Calculated properties

With DFT-HSE06, we obtain for diffusion of interstitial K in wurtzite AlN (singly positive) (remark: r2SCAN's barrier changed by +0.34 eV from the smaller supercell to the larger, so it may not be converged in the cell's size; r2SCAN's value in the smaller cell, where this and the later corrections are taken, differs from the larger cell's by 0.35 eV; this method missed its lab check) an energy barrier for diffusion within the (0 0 1) plane of 0.94 eV.
With DFT-r2SCAN, we obtain for V migration by the vacancy mechanism in Ta (Im-3m) (bcc, on Ta's site, paired with a vacancy of Ta) an E_mig for 3D diffusion of 1.04 eV, an energy of the highest saddle point for an impurity jump of 1.04 eV, a Q (diffusion) of 3.90 eV, a vacancy formation energy E_f of 3.05 eV and an impurity-vacancy binding energy (positive for attraction) of 0.18 eV.